| formula | symmetry | theory | remark | result |
|---|---|---|---|---|
| Al15TiW8O48 | P312, trigonal | HSE06 | the magnetic order is undecided | magnetic moment per formula unit 1.00 μB |
| Bi4As4O11S | P-1, triclinic | r2SCAN+D4 | - | magnetic moment 0.00 μB/formula unit |